Computed values

DFT (r2SCAN) predicts that L12 TiCo3 in Pm-3m has a magnetisation of 0.71 T and a spin polarisation at Fermi level of -93 %.
r2SCAN+rVV10 predicts that CsPa₃Rb₂S₈ in #8 has a states at the Fermi level per eV per atom of its element (Pa 6d) of 0.11, a states at the Fermi level per eV per atom of its element (Pa 5f) of 1.59 and a states at the Fermi level per eV per atom of its element (S 3p) of 0.019.
DFT (r2SCAN) gives CaC2-type C₂La a plasma energy of 5.7 eV, a root mean square Fermi speed of 0.81 ×10⁶ m/s, a coupling weighted logarithmic mean phonon energy of 21 meV, a coupling weighted root mean square phonon energy of 43 meV, a lambda times mean square phonon energy of 900 meV² and a phonon energy below which half of lambda lies of 14 meV.
DFT (r2SCAN) gives DyLi₃Se₃ in #148 an electron mass (in the ab plane) of 0.86 m_e and an electron mass (along c) of 4.1 m_e.
hybrid DFT (HSE06) gives AuInO₄Zn₂ in #160 a calculated band gap of 1.05 eV.
DFT (r2SCAN) gives the ordered CdSe₀.₅S₀.₅(120) surface in #33 a surface ionization energy of 6.06 eV.
DFT (r2SCAN) gives ordered Ba₀.₅Sr₀.₅PdP in #164 a calculated band gap of 0.00 eV.
r2SCAN+rVV10 shifted to the HSE06 gap predicts that Cs₂O₂RbRh in #58 has a calculated onset above band gap of 0.09 eV, an onset of direct absorption at 10 per μm of 3.22 eV, a direct absorption at 589 nm of 0.00 per μm and an efficiency of an ideal solar cell 0.5 μm thick by direct absorption of 7.1 %.
DFT (r2SCAN) predicts that K₂Np₂O₇Sr in #139 has an energy above hull of 60 meV/atom, a cohesive energy of 5.63 eV/atom, a density of 6.14 g/cm³ and a formation energy with spin-orbit coupling of -2.979 eV/atom.
HSE06 with spin–orbit coupling predicts that conduction electrons in S₆Sb₃Sc in #11 has a Seebeck coefficient at 900 K (doping 1e+18 per cm³) of -608 μV/K, a Seebeck coefficient at 900 K (doping 1e+19 per cm³) of -411 μV/K, a Seebeck coefficient at 900 K (doping 1e+20 per cm³) of -216 μV/K and a Seebeck coefficient at 900 K (doping 1e+21 per cm³) of -67 μV/K.
DFT-LDA gives ordered Mo₀.₅W₀.₅Se₁.₇₅S₀.₂₅ in #8 a volume of 19.3 Å³ per atom.
LAK predicts that As₆GeHf₄Pb in #121 has a density of states within about 0.4 eV of the Fermi level of 0.388 states/eV per atom.